Calculations on a N-on-F antisite (N<sub>F</sub>) in CaSrNF (R3m) with r2SCAN with HSE06 band edges (remark: further charges may be stable) yield a free-to-bound emission linewidth at 300 K (electron capture in charge state -1) of 0.46 eV.
Calculations on Cl replacing O (Cl<sub>O</sub>) in Mg<sub>3</sub>TeO<sub>6</sub> (R3) (9b site (0.05, 0.37, 0.28)) with r2SCAN with HSE06 band edges yield a PL band width W(300 K) for hole capture by the 0 state of 0.78 eV.
With r2SCAN with HSE06 band edges, we obtain for P vacancy in SrGe2P2 (P42mc) a free-to-bound emission linewidth at 300 K (electron capture in charge state +1) of 0.27 eV.
Calculations on P on Si's site in Cu2MgSiSe3S (Cm) with r2SCAN with HSE06 band edges yield a PL band width W(300 K) for hole capture by the 0 state of 0.29 eV.
Calculations on F replacing O (F<sub>O</sub>) in ScAu<sub>3</sub>O<sub>6</sub> (P-1) (atomic position 2i: 0.24, 0.69, 0.15) with r2SCAN with HSE06 band edges (remark: further charges may be stable) yield a PL band width W(300 K) for hole capture by the 0 state of 0.40 eV.
With r2SCAN with HSE06 band edges, we obtain for an O-site vacancy (V<sub>O</sub>) in YAG (Al<sub>5</sub>Y<sub>3</sub>O<sub>12</sub>) (Ia-3d) (remark: further charges may be stable) a PL band width W(300 K) for hole capture by the +1 state of 0.82 eV.
With r2SCAN with HSE06 band edges, we obtain for a native Y interstitial (Y<sub>i</sub>) in cubic Y<sub>3</sub>KF<sub>10</sub> a PL band width W(300 K) for hole capture by the +2 state of 0.69 eV.
Calculations on N replacing O (N<sub>O</sub>) in hexagonal Al<sub>2</sub>BaO<sub>4</sub> (P6<sub>3</sub>) (6c (0.18, 0.68, 0.74)) with r2SCAN with HSE06 band edges (remark: further charges may be stable) yield a PL band width W(300 K) for hole capture by the -1 state of 0.68 eV.
With r2SCAN with HSE06 band edges, we obtain for a Na-on-Mg antisite (Na<sub>Mg</sub>) in MgNa<sub>6</sub>S<sub>4</sub> (P6<sub>3</sub>mc) a free-to-bound emission linewidth at 300 K (electron capture in charge state 0) of 0.47 eV.
Calculations on Tm on Li's site in Li4TaNb3O12 (R3) (site 3a at 0 0 0.5) with hybrid DFT (HSE06) (remark: further charges may be stable) yield a PL band width W(300 K) for hole capture by the +1 state of 0.55 eV.
With r2SCAN+rVV10 with HSE06 band edges, we obtain for Li replacing Mg (Li<sub>Mg</sub>) in ordered MgTe<sub>0.75</sub>S<sub>0.25</sub> (Pmn2<sub>1</sub>) (4b site (0.23, 0.68, 0.0)) (remark: further charges may be stable) a free-to-bound emission linewidth at 300 K (electron capture in charge state 0) of 0.46 eV.
With r2SCAN with HSE06 band edges, we obtain for F on O's site in Cs3LiTi7O16 (P1) (site 1a at 0.15 0.44 0.23) (remark: further charges may be stable; Its formation energy is below zero at every Fermi level, so either the crystal takes up this defect in bulk, or a competing phase that would limit it isn't listed) a PL band width W(300 K) for hole capture by the 0 state of 0.67 eV.
Calculations on F on S's site in Ga2TeS4 (I4/m) with r2SCAN+rVV10 with HSE06 band edges (remark: further charges may be stable) yield a PL band width W(300 K) for hole capture by the 0 state of 0.54 eV.
With r2SCAN with HSE06 band edges, we obtain for Al replacing Ti (Al<sub>Ti</sub>) in Sn<sub>7</sub>TiO<sub>16</sub> (Immm) (remark: further charges may be stable) a free-to-bound emission linewidth at 300 K (electron capture in charge state 0) of 0.65 eV.
With r2SCAN with HSE06 band edges, we obtain for N replacing P (N<sub>P</sub>) in beta-RuP<sub>4</sub> (atomic position 2i: 0.27, 0.43, 0.45) (remark: further charges may be stable) a PL band width W(300 K) for hole capture by the -1 state of 0.23 eV.
Calculations on Cr replacing Ga (Cr<sub>Ga</sub>) in Ga<sub>7</sub>BN<sub>8</sub> (Cm) (4b site (0.34, 0.24, 0.17)) with r2SCAN with HSE06 band edges yield a PL band width W(300 K) for hole capture by the 0 state of 0.56 eV.
With r2SCAN with HSE06 band edges, we obtain for a native Ti interstitial (Ti<sub>i</sub>) in pre-perovskite TiPbO<sub>3</sub> (remark: further charges may be stable) a PL band width W(300 K) for hole capture by the +2 state of 0.41 eV.
Calculations on a native O interstitial (O<sub>i</sub>) in In<sub>2</sub>BaO<sub>4</sub> (P2<sub>1</sub>/c) with r2SCAN with HSE06 band edges (remark: further charges may be stable) yield a PL band width W(300 K) for hole capture by the -2 state of 0.54 eV.
With r2SCAN+rVV10 with HSE06 band edges, we obtain for a Mo-site vacancy (V<sub>Mo</sub>) in 2H-MoSe<sub>2</sub> (remark: The perfect crystal gains by a distortion that a defect or a carrier set off in another calculation, so it is probably unstable at 0 K, and these numbers are for the undistorted form) a free-to-bound emission linewidth at 300 K (electron capture in charge state 0) of 0.17 eV.
With r2SCAN with HSE06 band edges, we obtain for Li replacing Ca (Li<sub>Ca</sub>) in Ca<sub>3</sub>B<sub>2</sub>O<sub>6</sub> (R-3c) (remark: further charges may be stable) a free-to-bound emission linewidth at 300 K (electron capture in charge state 0) of 0.81 eV.
With r2SCAN with HSE06 band edges, we obtain for a Ta-site vacancy (V<sub>Ta</sub>) in TaKS<sub>5</sub> (P2<sub>1</sub>/c) (site multiplicity 4, Wyckoff letter e, coordinates 0.04 0.07 0.74) (remark: further charges may be stable) a free-to-bound emission linewidth at 300 K (electron capture in charge state +1) of 0.49 eV.
Calculations on Mg replacing Tb (Mg<sub>Tb</sub>) in TbPO<sub>4</sub> (I4<sub>1</sub>/amd) with r2SCAN with HSE06 band edges (remark: further charges may be stable) yield a free-to-bound emission linewidth at 300 K (electron capture in charge state 0) of 0.75 eV.
Calculations on N replacing O (N<sub>O</sub>) in Ta<sub>2</sub>Bi<sub>4</sub>O<sub>11</sub> (P-1) (atomic position 2i: 0.09, 0.61, 0.12) with r2SCAN with HSE06 band edges (remark: further charges may be stable) yield a free-to-bound emission linewidth at 300 K (electron capture in charge state 0) of 0.55 eV.
Calculations on interstitial H in Ba4TiSb4 (P42/nmc) with r2SCAN+rVV10 with HSE06 band edges yield a PL band width W(300 K) for hole capture by the 0 state of 0.26 eV.
Calculations on an As-site vacancy (V<sub>As</sub>) in ordered Mg<sub>0.5</sub>Zn<sub>0.5</sub>SnAs<sub>2</sub> (I-4) with r2SCAN+rVV10 with HSE06 band edges yield a PL band width W(300 K) for hole capture by the -1 state of 0.20 eV.
Calculations on Nb replacing Ti (Nb<sub>Ti</sub>) in orthorhombic perovskite TiBaO<sub>3</sub> with DD-RSH-CAM (remark: further charges may be stable; By its imaginary polar vibration the perfect crystal would distort at 0 K, and these numbers are for the undistorted form) yield a PL band width W(300 K) for hole capture by the 0 state of 0.75 eV.
With r2SCAN with HSE06 band edges, we obtain for Mg replacing Al (Mg<sub>Al</sub>) in ordered Al<sub>2</sub>CSe<sub>0.5</sub>S<sub>0.5</sub> (I-4) a free-to-bound emission linewidth at 300 K (electron capture in charge state 0) of 0.34 eV.
Calculations on H in an interstitial position (H<sub>i</sub>) in Cu<sub>3</sub>P<sub>4</sub>S<sub>3</sub>Br<sub>3</sub> (Pnma) with r2SCAN with HSE06 band edges yield a PL band width W(300 K) for hole capture by the -1 state of 0.32 eV.
Calculations on a vanadium-site vacancy (v<sub>V</sub>) in VMg<sub>2</sub>N<sub>3</sub> (Cmc2<sub>1</sub>) with r2SCAN with HSE06 band edges (remark: further charges may be stable) yield a PL band width W(300 K) for hole capture by the 0 state of 0.59 eV.
With r2SCAN with HSE06 band edges, we obtain for a Na-site vacancy (V<sub>Na</sub>) in MgNa<sub>2</sub>Si<sub>5</sub>O<sub>12</sub> clinopyroxene (site multiplicity 2, Wyckoff letter e, coordinates 0 0.05 0.25) (remark: further charges may be stable) a free-to-bound emission linewidth at 300 K (electron capture in charge state 0) of 0.89 eV.
With r2SCAN with HSE06 band edges, we obtain for Zr on Y's site in Y3CuGeSe7 (P63) a PL band width W(300 K) for hole capture by the 0 state of 0.27 eV.
Calculations on Sb replacing Te (Sb<sub>Te</sub>) in double perovskite CaBa<sub>2</sub>TeO<sub>6</sub> with r2SCAN with HSE06 band edges yield a free-to-bound emission linewidth at 300 K (electron capture in charge state 0) of 0.69 eV.